Calculations on AlTaO4 (Pbcn) with PET-MAD-S 1.6 (machine-learned potential) yield a conventional cell volume of 240.5 Å³ and a number of formula units Z of 4.
With r2SCAN, we obtain for KTeO₂Br (P2₁/m, no. 11) a conventional cell volume (Z = 2) of 232.4 Å³.
Calculations on Ag₁₆Mg₇PoO₃₂ (I4̄, no. 82) with PBEsol yield a unit-cell volume of 1290 Å³ and a number of formula units Z of 2.
Calculations on ordered Cd₀.₃₇₅Zn₀.₆₂₅Se₀.₅Te₀.₅ (R3m, no. 160) with r2SCAN yield a cell volume V (hexagonal axes) of 1341 Å³ and a number of atoms in the cell of 48.
Calculations on V₂W₃C₂N₃ (Pm, no. 6) with SevenNet-l3i5 (machine-learned potential) yield a volume of the unit cell of 98.89 Å³ and a number of atoms in the cell of 10.
With rev-vdW-DF2, we obtain for 1T-TiTe2 (P-3m1) a unit cell volume (3 atoms) of 79.59 Å³.
Calculations on Cu₅ScO₄ (Pc, no. 7) with r2SCAN yield a cell volume of 916.8 Å³ and a number of formula units Z of 8.
With HISS+SOC, we obtain for BaCuSn (P4/nmm, no. 129) a cell volume V (Z = 2) of 175.0 Å³ and a volume per atom of 29.16 Å³.
Calculations on yttrium disilicate (C2, no. 5) with r2SCAN+rVV10 yield a unit cell volume (Z = 8) of 1080 Å³ and a volume per atom of 12.27 Å³.
Calculations on CdCrF₄ (P2₁/c, no. 14) with r2SCAN+U yield a cell volume V of 169.2 Å³, a number of formula units Z of 2 and a volume per atom of 14.10 Å³.
Calculations on Sr₂MnZnSb₂F₂ (P4̄m2, no. 115) with r2SCAN yield a cell volume of 175.4 Å³, a number of atoms in the cell of 8 and a volume per atom of 21.92 Å³.
Calculations on RuIn₃ (Pnma, no. 62) with r2SCAN yield a unit-cell volume of 331.1 Å³, a number of formula units Z of 4 and a volume per atom of 20.70 Å³.
Calculations on Bi₃Se₄ (R3̄m, no. 166) with rev-vdW-DF2 yield a unit-cell volume (hexagonal axes, Z = 3) of 611.7 Å³ and a volume per atom of 29.13 Å³.
With r2SCAN, we obtain for TaV₅Ir₂ (P4̄m2, no. 115) a cell volume V (Z = 1) of 112.8 Å³ and a volume per atom of 14.10 Å³.
With r2SCAN+U, we obtain for GeV₂O₄ (Fd3̄m, no. 227) a unit cell volume of 598.6 Å³ and a number of atoms in the cell of 56.
With PBEsol, we obtain for Ti₄Cr (I4/m, no. 87) a unit cell volume (Z = 2) of 154.0 Å³ and a volume per atom of 15.40 Å³.
With PBEsol, we obtain for CdSc2Se4 (I-4) a unit cell volume (14 atoms) of 400.8 Å³.
Calculations on SrZnAsH (P3m1, no. 156) with r2SCAN yield a unit cell volume (Z = 1) of 74.21 Å³.
With PBEsol, we obtain for MnCoO₂ (I4₁/amd, no. 141) a unit cell volume of 151.3 Å³, a number of formula units Z of 4 and a volume per atom of 9.457 Å³.
Calculations on Zr₆Rh₁₆Si₇ (Fm3̄m, no. 225) with r2SCAN yield a unit cell volume of 1714 Å³ and a number of formula units Z of 4.
Calculations on cubic CsPbBr3 (Pm-3m) with r2SCAN yield a volume of the conventional unit cell (Z = 1) of 210.0 Å³ and a volume per atom of 42.01 Å³.
With PET-OMat-S+D3(BJ) (machine-learned potential), we obtain for WMoS4 (P-6m2) a volume of the conventional unit cell of 105.3 Å³ and a number of formula units Z of 1.
With r2SCAN, we obtain for Bi3Sb2Se (P-3m1) a cell volume V of 185.1 Å³, a number of formula units Z of 1 and a volume per atom of 30.85 Å³.
With PBEsol, we obtain for BaZrAs2O8 (C2/m) a cell volume (Z = 2) of 382.2 Å³.
Calculations on AuBe5-type HfNi₅ with r2SCAN yield a unit cell volume of 289.9 Å³ and a number of formula units Z of 4.
With r2SCAN+D4, we obtain for CuCd(OH)4 (P21) a cell volume V of 178.6 Å³ and a number of formula units Z of 2.
Calculations on ordered Hf₀.₇₅Zr₀.₂₅N (Pm3̄m, no. 221) with PET-OMat-S (machine-learned potential) yield a cell volume V (8 atoms) of 94.14 Å³.
Calculations on antifluorite lithium sulfide (Fm3̄m, no. 225) with MACE-MPA-0 (a learned potential that was trained on PBE), at its own relaxed structure and not DFT's yield a volume of the conventional unit cell (Z = 4) of 188.0 Å³.
With LDA, we obtain for titanium nitride a conventional cell volume (8 atoms) of 73.15 Å³.
Calculations on Ti₄CAs₂N (P3̄m1, no. 164) with PBEsol yield a unit-cell volume of 101.7 Å³, a number of formula units Z of 1 and a volume per atom of 12.72 Å³.
With SOGGA11, we obtain for Sc3ZrNi2 (P4/mmm) a conventional cell volume (Z = 1) of 117.3 Å³.
With r2SCAN, we obtain for ordered LuAl₀.₂₅Ga₀.₇₅C (Cm, no. 8) a unit cell volume (24 atoms) of 361.8 Å³.